At the r2SCAN meta-GGA level, KMn$_{2}$AsSe (I4mm) shows a density-of-states mass of the electrons of 2.24 mₑ, an electron mass in the lightest direction of 1.38 mₑ, an electron mass in the heaviest direction of 1.71 mₑ, an electrons' distance to the next band at their edge of 0.25 eV, a density-of-states mass of the holes of 1.73 mₑ and a hole mass in the lightest direction of 0.32 mₑ. According to r2SCAN meta-GGA, Zr$_{2}$N$_{2}$S (P6$_{3}$/mmc) has a density-of-states mass of the electrons of 0.75 mₑ, an electron mass in the lightest direction of 0.36 mₑ, an electron mass in the heaviest direction of 0.85 mₑ, an electrons' distance to the next band at their edge of 0.76 eV, a density-of-states mass of the holes of 0.50 mₑ and a hole mass in the lightest direction of 0.41 mₑ. According to r²SCAN+rVV10, HgAs$_{2}$O$_{6}$ (P$\bar{3}$1m) has a density-of-states mass of the electrons of 0.23 mₑ, an electron mass in the lightest direction of 0.23 mₑ, an electron mass in the heaviest direction of 0.24 mₑ, an electrons' distance to the next band at their edge of 3.97 eV, a density-of-states mass of the holes of 6.87 mₑ and a hole mass in the lightest direction of 0.73 mₑ. At the r2SCAN meta-GGA level, Ag2SrSiSe4 (I222) shows a density-of-states mass of the electrons of 0.237 mₑ, an electron mass in the lightest direction of 0.156 mₑ, an electron mass in the heaviest direction of 0.386 mₑ, an electrons' distance to the next band at their edge of 1.66 eV, a density-of-states mass of the holes of 0.38 mₑ and a hole mass in the lightest direction of 0.281 mₑ. As measured, GaSe (phase not stated) has an electron mass of 1.6 m_e (along c) and a hole mass of 0.5 m_e (density-of-states, approximate value, p-type, Hall constant). At the r²SCAN+rVV10 level, gamma-GaSe shows a density-of-states mass of the electrons of 0.33 mₑ, an electron mass in the lightest direction of 0.24 mₑ, an electron mass in the heaviest direction of 0.28 mₑ, an electrons' distance to the next band at their edge of 1.22 eV, a density-of-states mass of the holes of 0.72 mₑ and a hole mass in the lightest direction of 0.15 mₑ. At the r²SCAN+rVV10 level, InGaS$_{3}$ (R3m) shows a density-of-states mass of the electrons of 0.21 mₑ, an electron mass in the lightest direction of 0.19 mₑ, an electron mass in the heaviest direction of 0.31 mₑ, an electrons' distance to the next band at their edge of 2.14 eV, a density-of-states mass of the holes of 8.19 mₑ and a hole mass in the lightest direction of 1.29 mₑ. According to r²SCAN+D4, Bi$_{2}$CdS$_{4}$ (C2/m) has a density-of-states mass of the electrons of 0.572 mₑ, an electron mass in the lightest direction of 0.188 mₑ, an electron mass in the heaviest direction of 0.916 mₑ, an electrons' distance to the next band at their edge of 0.33 eV, a density-of-states mass of the holes of 2.684 mₑ and a hole mass in the lightest direction of 0.56 mₑ. At the r2SCAN meta-GGA level, alpha-LiGaO$_{2}$ shows a density-of-states mass of the electrons of 0.43 mₑ, an electron mass in the lightest direction of 0.38 mₑ, an electron mass in the heaviest direction of 0.58 mₑ, an electrons' distance to the next band at their edge of 3.00 eV, a density-of-states mass of the holes of 10.68 mₑ and a hole mass in the lightest direction of 1.33 mₑ. According to r²SCAN+rVV10, MgZn$_{2}$F$_{6}$ (P$\bar{3}$1m) has a density-of-states mass of the electrons of 0.50 mₑ, an electron mass in the lightest direction of 0.49 mₑ, an electron mass in the heaviest direction of 0.54 mₑ, a density-of-states mass of the holes of 4.83 mₑ, a hole mass in the lightest direction of 2.57 mₑ and a hole mass in the heaviest direction of 5.66 mₑ. At the r²SCAN+D4 level, BiSI (P3m1) shows a density-of-states mass of the electrons of 1.82 mₑ, an electrons' least distance to the next band, among the states near their edge of 0.68 eV, an electron mass in the lightest direction of 1.28 mₑ, an electron mass in the heaviest direction of 2.13 mₑ, an electrons' distance to the next band at their edge of 0.71 eV and a density-of-states mass of the holes of 6.16 mₑ. According to r²SCAN+rVV10, Ba$_{3}$Pb$_{5}$S$_{8}$ (R3m) has a density-of-states mass of the electrons of 0.35 mₑ, an electron mass in the lightest direction of 0.37 mₑ, an electron mass in the heaviest direction of 0.39 mₑ, an electrons' distance to the next band at their edge of 0.17 eV, a density-of-states mass of the holes of 0.25 mₑ and a hole mass in the lightest direction of 0.26 mₑ. At the r²SCAN+rVV10 level, B3 MgS shows a density-of-states mass of the electrons of 0.28 mₑ, an electron mass in the lightest direction of 0.29 mₑ, an electron mass in the heaviest direction of 0.29 mₑ, an electrons' distance to the next band at their edge of 4.46 eV, a density-of-states mass of the holes of 6.18 mₑ and a hole mass in the lightest direction of 1.56 mₑ. At the r2SCAN meta-GGA level, ordered Mg$_{0.75}$Zn$_{0.25}$O (Pmn2$_{1}$) shows a density-of-states mass of the electrons of 0.35 mₑ, an electron mass in the lightest direction of 0.35 mₑ, an electron mass in the heaviest direction of 0.36 mₑ, an electrons' distance to the next band at their edge of 3.91 eV, a density-of-states mass of the holes of 3.65 mₑ and a hole mass in the lightest direction of 1.62 mₑ. According to r²SCAN+rVV10, LiCrTeSe (R3m) has a density-of-states mass of the electrons of 5.82 mₑ, an electron mass in the lightest direction of 0.88 mₑ, an electrons' distance to the next band at their edge of 0.79 eV, a density-of-states mass of the holes of 1.51 mₑ, a hole mass in the lightest direction of 0.41 mₑ and a hole mass in the heaviest direction of 12.65 mₑ. At the r²SCAN+U+rVV10 level, NaMnCl$_{3}$ (R$\bar{3}$) shows a density-of-states mass of the electrons of 14.43 mₑ, an electrons' least distance to the next band, among the states near their edge of 0.00 eV, an electron mass in the lightest direction of 5.25 mₑ, an electrons' distance to the next band at their edge of 0.10 eV, a density-of-states mass of the holes of 9.57 mₑ and a holes' least distance to the next band, among the states near their edge of 0.00 eV. According to r2SCAN meta-GGA, wulfenite (PbMoO4) (I41/a) has a density-of-states mass of the electrons of 4.66 mₑ, an electron mass in the lightest direction of 0.80 mₑ, an electron mass in the heaviest direction of 18.15 mₑ, an electrons' distance to the next band at their edge of 0.63 eV, a density-of-states mass of the holes of 4.59 mₑ and a hole mass in the lightest direction of 1.22 mₑ. According to r²SCAN+rVV10, LiAu3S2 (Cccm) has a density-of-states mass of the electrons of 0.55 mₑ, an electron mass in the lightest direction of 0.23 mₑ, an electron mass in the heaviest direction of 0.44 mₑ, an electrons' distance to the next band at their edge of 0.90 eV, a density-of-states mass of the holes of 0.73 mₑ and a hole mass in the lightest direction of 0.23 mₑ. At the r²SCAN+rVV10 level, In3PS2 (P3m1) shows a density-of-states mass of the electrons of 0.13 mₑ, an electron mass in the lightest direction of 0.09 mₑ, an electron mass in the heaviest direction of 0.17 mₑ, an electrons' distance to the next band at their edge of 1.45 eV, a density-of-states mass of the holes of 0.71 mₑ and a hole mass in the lightest direction of 0.12 mₑ. At the r²SCAN+rVV10 level, Cd$_{5}$Te$_{4}$Cl$_{2}$ (P$\bar{4}$m2) shows a density-of-states mass of the electrons of 0.12 mₑ, an electron mass in the lightest direction of 0.13 mₑ, an electron mass in the heaviest direction of 0.13 mₑ, an electrons' distance to the next band at their edge of 1.71 eV, a density-of-states mass of the holes of 2.47 mₑ and a hole mass in the lightest direction of 0.46 mₑ. According to r²SCAN+D4, Li$_{3}$BiSeBr$_{4}$ (R3m) has a density-of-states mass of the electrons of 0.71 mₑ, an electrons' least distance to the next band, among the states near their edge of 1.20 eV, an electron mass in the lightest direction of 0.28 mₑ, an electron mass in the heaviest direction of 48.36 mₑ, an electrons' distance to the next band at their edge of 1.30 eV and a density-of-states mass of the holes of 4.30 mₑ. At the r²SCAN+rVV10 level, InGeS$_{3}$ (R$\bar{3}$) shows a density-of-states mass of the electrons of 0.22 mₑ, an electron mass in the lightest direction of 0.19 mₑ, an electron mass in the heaviest direction of 0.35 mₑ, an electrons' distance to the next band at their edge of 1.20 eV, a density-of-states mass of the holes of 1.99 mₑ and a hole mass in the lightest direction of 0.84 mₑ. According to r²SCAN+rVV10, InSn2IBr4 (I4/mcm) has a density-of-states mass of the electrons of 0.93 mₑ, an electron mass in the lightest direction of 0.18 mₑ, an electrons' distance to the next band at their edge of 1.34 eV, a density-of-states mass of the holes of 1.45 mₑ, a hole mass in the lightest direction of 0.48 mₑ and a hole mass in the heaviest direction of 1.20 mₑ. At the r²SCAN+U level, double perovskite La2FeCrO6 (R-3) shows a density-of-states mass of the electrons of 9.22 mₑ, an electrons' least distance to the next band, among the states near their edge of 0.00 eV, an electron mass in the lightest direction of 4.41 mₑ, an electron mass in the heaviest direction of 4.42 mₑ, an electrons' distance to the next band at their edge of 0.22 eV and a density-of-states mass of the holes of 6.21 mₑ. According to r2SCAN meta-GGA, CdSnI$_{4}$ (Pmma) has a density-of-states mass of the electrons of 0.64 mₑ, an electron mass in the lightest direction of 0.10 mₑ, an electron mass in the heaviest direction of 2.15 mₑ, an electrons' distance to the next band at their edge of 0.37 eV, a density-of-states mass of the holes of 0.77 mₑ and a hole mass in the lightest direction of 0.23 mₑ. According to r²SCAN+rVV10, LiCaSb (Pnma) has a density-of-states mass of the electrons of 0.92 mₑ, an electron mass in the lightest direction of 0.26 mₑ, an electron mass in the heaviest direction of 1.08 mₑ, an electrons' distance to the next band at their edge of 0.59 eV, a density-of-states mass of the holes of 0.35 mₑ and a hole mass in the lightest direction of 0.15 mₑ. According to r²SCAN+rVV10, Mg2MnAs2 (P-3m1) has a density-of-states mass of the electrons of 2.14 mₑ, an electron mass in the lightest direction of 0.39 mₑ, an electron mass in the heaviest direction of 3.62 mₑ, an electrons' distance to the next band at their edge of 0.81 eV, a density-of-states mass of the holes of 0.90 mₑ and a hole mass in the lightest direction of 0.13 mₑ. According to r²SCAN+D4, MoO$_{3}$ (P2$_{1}$/c) has a density-of-states mass of the electrons of 1.40 mₑ, an electrons' least distance to the next band, among the states near their edge of 0.02 eV, an electron mass in the lightest direction of 0.72 mₑ, an electron mass in the heaviest direction of 1.56 mₑ, an electrons' distance to the next band at their edge of 0.30 eV and a density-of-states mass of the holes of 5.85 mₑ. At the r2SCAN meta-GGA level, SrAlSiH (P3m1) shows a density-of-states mass of the electrons of 1.82 mₑ, an electron mass in the lightest direction of 0.25 mₑ, an electron mass in the heaviest direction of 1.65 mₑ, an electrons' distance to the next band at their edge of 1.78 eV, a density-of-states mass of the holes of 0.95 mₑ and a hole mass in the lightest direction of 0.68 mₑ. According to r²SCAN+rVV10, ordered MnSe$_{0.5}$S$_{0.5}$ (R$\bar{3}$m) has a density-of-states mass of the electrons of 3.44 mₑ, an electron mass in the lightest direction of 1.19 mₑ, an electron mass in the heaviest direction of 2.63 mₑ, an electrons' distance to the next band at their edge of 0.63 eV, a density-of-states mass of the holes of 0.82 mₑ and a hole mass in the lightest direction of 0.31 mₑ. At the r2SCAN meta-GGA level, Sr$_{3}$PbS$_{4}$ (I4/mmm) shows a density-of-states mass of the electrons of 0.60 mₑ, an electron mass in the lightest direction of 0.20 mₑ, an electron mass in the heaviest direction of 2.26 mₑ, an electrons' distance to the next band at their edge of 0.13 eV, a density-of-states mass of the holes of 0.75 mₑ and a hole mass in the lightest direction of 0.20 mₑ. According to r²SCAN+rVV10, ZrSeS$_{2}$ (Pm) has a density-of-states mass of the electrons of 1.36 mₑ, an electron mass in the lightest direction of 0.11 mₑ, an electron mass in the heaviest direction of 23.01 mₑ, an electrons' distance to the next band at their edge of 0.75 eV, a density-of-states mass of the holes of 4.32 mₑ and a hole mass in the lightest direction of 0.65 mₑ. At the r2SCAN meta-GGA level, Rb$_{2}$BiF$_{5}$ (P4mm) shows a density-of-states mass of the electrons of 1.42 mₑ, an electron mass in the lightest direction of 0.31 mₑ, an electron mass in the heaviest direction of 3.50 mₑ, an electrons' distance to the next band at their edge of 0.91 eV, a density-of-states mass of the holes of 3.54 mₑ and a hole mass in the lightest direction of 0.85 mₑ.